Cu2 In3 Pd2 Sn1 (space group Pmm2, no. 25) was studied in DFT-r2SCAN, where its volume of the unit cell equals 145.4 Å³ and its number of formula units Z equals 1.
La2 P2 Pt1 (space group P6$_{3}$/mmc, no. 194) was studied in DFT-r2SCAN, where its cell volume V (Z = 2) equals 238.3 Å³.
Al1 Cd1 In1 Te4 (space group I$\bar{4}$, no. 82) was studied in DFT-PBE, where its unit-cell volume equals 495.2 Å³ and its number of atoms in the cell equals 14.
Ag1 Pt1 Ru6 (space group P4/mmm, no. 123) was studied in DFT-HSE06, where its cell volume V (Z = 1) equals 110.8 Å³ and its volume per atom equals 13.85 Å³.
Ge3 S2 Se3 Sn3 Te1 (space group Amm2, no. 38) was studied in PET-OMAD-S (machine-learned potential), where its unit-cell volume (24 atoms) equals 577.7 Å³.
Br1 Cd1 Cl3 Zn1 (space group P3m1, no. 156) was studied in PBE+D3(BJ), where its unit-cell volume equals 144.9 Å³, its number of formula units Z equals 1 and its volume per atom equals 24.15 Å³.
Ag1 Cl6 Cr1 Sn1 (space group P312, no. 149) was studied in r2SCAN+U+rVV10, where its unit cell volume (Z = 1) equals 221.1 Å³ and its volume per atom equals 24.57 Å³.
Within r2SCAN+rVV10, Sr2AlOsO6 (space group C2) is found to have a volume of the unit cell (40 atoms) of 459.2 Å³.